First-principles data

Task: estimate the PBE+D3 result for chalcopyrite CuGaS2 (I-42d).
Answer: cell volume V 299.5 Å³ and number of formula units Z 4

Q: What does optB88-vdW give for strontium silver copper germanide (SrAgCuGe$_{2}$) (I$\bar{4}$m2, #119)?
A: The cell volume V is 204.4 Å³ and the number of atoms in the cell is 10.

Q: What does r2SCAN+rVV10 give for strontium calcium antimonide (SrCaSb) (I4/mmm, #139)?
A: The cell volume V (12 atoms) is 409.0 Å³.

Q: What does PBE+U give for lead titanium vanadium oxide (Pb$_{5}$TiV$_{4}$O$_{15}$) (Cmm2, #35)?
A: The cell volume V is 721.5 Å³, the number of atoms in the cell is 50 and the volume per atom is 14.43 Å³.

Q: What does PET-MAD-S 1.6 (machine-learned potential) give for Sc$_{2}$Zn$_{2}$CP$_{2}$ (P$\bar{6}$m2, #187)?
A: The cell volume V (Z = 1) is 118.6 Å³.

Task: estimate the HSE06 hybrid DFT result for Mo2ZrN (Cmmm).
Answer: cell volume V 116.0 Å³, number of atoms in the cell 8 and volume per atom 14.50 Å³

Q: What does DFT-LDA give for cesium lead tin selenide (Cs$_{4}$PbSnSe$_{6}$) (Cm, #8)?
A: The cell volume V (24 atoms) is 887.4 Å³.

Q: What does DFT (PBEsol) give for tin mercury selenide (Sn$_{5}$HgSe$_{6}$) (C2/m, #12)?
A: The cell volume V is 616.9 Å³ and the number of formula units Z is 2.